Calculated properties

At the DFT-r2SCAN level, Gd4Mg3Co2 [P2/m] shows a max. atomic moment of 7.27 μB, a volume magnetization μ0M of 1.52 T and a magnitude of the spin polarisation P at the Fermi energy of 0.0 %. At the DFT-PBEsol level, Na5Li3Te4 [P-43m] shows a Δn (ne − no) of 0.000. At the DFT-r2SCAN level, a neutral Ca-on-Mg antisite in CaMg2As2 [P-3m1] (30-atom cell) shows an average outward displacement of the defect's nearest neighbors of 0.120 Å and a maximum host-atom displacement of 0.134 Å. According to DFT-r2SCAN, CeSbSe [P4/nmm] has a crystal density of 6.88 g cm⁻³. According to RPBE, NaCl-type cesium fluoride(110) surface (17.1 Å film) (remark: doubtful: it includes the strain energy of another functional's geometry) has a γ_surf of 0.15 J m-2. At the r²SCAN+U level, CsCrF3 [P3121] shows a max. atomic moment of 3.09 μB. At the DFT-r2SCAN level, YGa [Cmcm] shows a solar absorptance αs (flat surface) of 52 %, a negative of the ratio of the real to the imaginary part of the permittivity at 555 nm of 0.00, a reflectivity at 555 nm of 47 %, a luminous transmittance in daylight (10 nm film) of 35 % and a reflectance difference between polarizations at 555 nm of 12 points. At the r²SCAN+rVV10 level, Li3Y2As2P [R-3m] shows an enthalpy of formation of -1.33 eV per atom.